First-principles data

| compound | space group | functional | result |
|---|---|---|---|
| BiCa$_2$O$_6$Ti | Fm$\bar{3}$m | SevenNet-0 (machine-learned potential) | cell volume V (40 atoms) 558.6 Å³ |
| CuLiO | I4/mmm | r²SCAN | cell volume V (Z = 8) 269.3 Å³ |
| BiCaPbTl | Pmmm | r2SCAN+rVV10 | cell volume V 117.2 Å³; number of formula units Z 1 |
| AgHfS$_4$Y | Imma | GGA-PBEsol | cell volume V (28 atoms) 631.3 Å³ |